Computed values

Within r2SCAN+rVV10 shifted to the HSE06 gap, K2PbZrS4 (space group P2/m) is found to have a long-wavelength refractive index of 2.58, a high-frequency dielectric constant of 6.67, a 589 nm refractive index of 3.02, a birefringence in the long-wavelength limit of 0.486, a birefringence value (Δn) at λ = 589 nm of 0.918 and a threshold energy for direct absorption of 1 per micrometer of 2.11 eV.

Within DFT-r2SCAN, NaLiU2S5 (space group I4/m) is found to have a net magnetization of 0.00 μ_B/atom.